Computed values

1. CsNaBi<sub>2</sub>Ti<sub>4</sub>O<sub>12</sub> in Amm2: MACE-MPA-0 (machine-learned potential) volume 14.7 Å3/atom
2. C14 Laves phase Mg<sub>2</sub>Cu<sub>3</sub>Si, Ir as a dilute alloying solute: r2SCAN (remark: it replaces Cu; with a chemical potential of -0.28 eV for the replaced atom) solution energy relative to the elemental solute -1.16 eV